Computed values

| compound | symmetry | functional | result |
|---|---|---|---|
| K2CuGaCl6 | Fm-3m | PBEsol | unit cell volume (Z = 4) 910.7 Å³ |
| SrAg₂SeTe | P3m1, trigonal | HSE06 | unit cell volume 136.5 Å³; number of formula units Z 1 |